Formula	Symmetry	System	Functional	Remark	Result
Al1 Lu1 Pt2	Fm$\bar{3}$m	-	PET-OMAD-S (machine-learned potential)	doubtful: the cell is unstable against strain in DFT	elastic tensor component C$_{11}$ 152.4 GPa; elastic tensor component C$_{12}$ 149.5 GPa; elastic tensor component C$_{44}$ -42.11 GPa
In3 Rb1 S5	P2/m	-	r2SCAN+rVV10	-	electron occupation of the 4p subshell per rubidium atom 6.0; rubidium 4p band centre (filled states only, valence band top at zero) -10.34 eV; electron occupation of the 5s subshell per indium atom 0.9; indium 5s band centre (filled states only, valence band top at zero) -5.83 eV; electron occupation of the 5p subshell per indium atom 1.5; electron occupation of the 3p subshell per sulfur atom 4.7
Co2 La1 N1 Sn1	Cmcm	-	DFT-HSE06	-	calculated band gap 0.00 eV
C14H24N2NiO15P4	C2/c	at 1 GPa	DFT-HSE06	-	maximum site-projected spin moment 1.743 μ_B
I7 La3 Se1	P3m1	-	r2SCAN+rVV10	-	electron occupation of the 5d subshell per lanthanum atom 1.7; electron occupation of the 4f subshell per lanthanum atom 0.2; lanthanum 4f band centre (filled states only, valence band top at zero) -0.69 eV; electron occupation of the 4p subshell per selenium atom 4.6; selenium 4p band centre (filled states only, valence band top at zero) -0.82 eV; electron occupation of the 5p subshell per iodine atom 5.3
Sb3 Se7 Y10	C2/m	-	r2SCAN+rVV10	-	average volume of yttrium atoms by Bader partitioning 16.4 Å3; average volume of antimony atoms by Bader partitioning 39.4 Å3; average volume of selenium atoms by Bader partitioning 32.4 Å3
Cl4 H2 K1 Rb1	I422	-	DFT-r2SCAN	-	energy above the ground-state hull 4 meV per atom; cohesive energy (E$_{coh}$) 2.87 eV/atom; volumetric mass density 2.23 g/cc
HgGeSe	Pmn21	-	r2SCAN+rVV10	-	VB1–VB2 splitting 0.13 eV
Ge2 Hf1	P6$_{2}$22	(10$\bar{1}$1) face	DFT-r2SCAN	-	workfunction 4.42 eV
Pt8Zn2Al	C2/m	-	DFT-r2SCAN	-	unscreened plasma energy of the conduction electrons 3.50 eV; minimum principal-axis bare plasma energy ħω_p,min 3.31 eV; localized surface plasmon resonance quality factor −ε$_{1}$/ε$_{2}$ at 633 nm 0.31; fraction of incident sunlight absorbed by an opaque specimen 34 %; daylight transmittance of a 10 nm film 18 %; hyperbolic window width 0.00 eV
Ag2 Mg3 Zn4	C2/m	-	DFT-r2SCAN	-	main component V$_{zz}$ of the EFG tensor at Ag -4.07 ×10²¹ V/m²; (V$_{xx}$ − V$_{yy}$)/V$_{zz}$ at the Ag site 0.73
Pd2TaIn	P4/mmm	-	DFT-r2SCAN	-	imaginary dielectric function ε$_{2}$ (interband only) at 3 eV 13; imaginary dielectric function ε$_{2}$ (interband only) at 5 eV 11